DFT results

1. rock salt NdN: r²SCAN unit cell volume 137.1 Å³, number of atoms in the cell 8
2. monoclinic Tl<sub>5</sub>Mo<sub>6</sub>Te<sub>8</sub> in Pm: r²SCAN cell volume (Z = 1) 596.8 Å³
3. rhombohedral MoV<sub>2</sub>C<sub>2</sub> in R-3m: OFR2 unit cell volume (hexagonal axes, 15 atoms) 159.9 Å³
4. monoclinic In<sub>2</sub>Ga<sub>2</sub>AlAs<sub>5</sub> in Cm: r²SCAN unit cell volume 498.7 Å³, number of formula units Z 2